Simulation summary

According to r²SCAN, PdPt₄Cu₄ in I4/mmm, no. 139 has a resistivity times mean free path along worst axis of 10.4 ×10⁻¹⁶ Ω m².

According to r²SCAN, Ag₃Ga₂AlSe₆ in I4̄, no. 82 (evaluated at temperature T = 300 K) has a frequency below which heat is carried in 100 nm grains (50%) of 34 cm-1 and a frequency below which heat is carried in 100 nm grains (90%) of 105 cm-1.

At the r²SCAN level, Ni4Ir in I4/m shows an elastic constant (C16) of -38.9 GPa.

At the r²SCAN level, Ca₂Ir₅Si₄ in Fmmm, no. 69 shows a shear modulus of 69.1 GPa, a Young's modulus of 180 GPa, a Poisson ratio of 0.30, a density of 10.1 g/cm³ and a hydrostatic bulk modulus of 150 GPa.

At the r²SCAN level, Ca2AcBiO6 in R3 shows a mean Bader basin volume (Ca) of 12.2 Å³, a mean Bader basin volume (Bi) of 13.4 Å³, a mean Bader basin volume (Ac) of 22.5 Å³ and a mean Bader basin volume (O) of 16.1 Å³.

At the r²SCAN level, Cs₂Cu₅Se₄ in Cmcm, no. 63 shows a plasma frequency of 1.64 eV, a rms Fermi velocity of 2.47 ×10⁵ m/s, a resistivity times mean free path of 50.2 ×10⁻¹⁶ Ω m², a lowest plasma frequency of 0.32 eV, a highest plasma frequency of 2.73 eV and a resistivity times mean free path along best axis of 19.4 ×10⁻¹⁶ Ω m².

At the HSE level, C₈H₁₀N₄NiO₆S₂ in P1̄, no. 2 shows a calculated least direct gap of 3.63 eV.

At the r2SCAN+rVV10 level, KPrSiS₄ in P2₁, no. 4 (remark: 4f levels left out) shows a calculated band gap of 2.94 eV.

At the r2SCAN+rVV10 level, Sr₅Bi₂As in Pnma, no. 62 shows a field gradient Vzz (Bi) of 9.92 ×10²¹ V/m², a field gradient's asymmetry (Bi) of 0.59, a quadrupole coupling size (Bi) of 101 MHz, a highest NQR line (Bi) of 16.4 MHz, a field gradient Vzz (As) of 5.25 ×10²¹ V/m² and a field gradient's asymmetry (As) of 0.05.

According to r2SCAN+rVV10, the WSi₂(001)/tetragonal BaTiO₃(100) interface has a shortest distance across of 1.69 Å and an interface dipole of 0.510 eV.

According to r²SCAN, CdSnF₆ in R3̄, no. 148 has a mean phonon frequency (Cd) of 133 cm-1, a mean phonon frequency (Sn) of 220 cm-1 and a mean phonon frequency (F) of 294 cm-1.

At the r²SCAN level, MnFePd₄Ga₂ in P4/mmm, no. 123 shows an absorption of a small sphere in water (400 to 700 nm) of 22 μm²/μm³ and an absorption of a small sphere in water (700 to 1350 nm) of 7.1 μm²/μm³.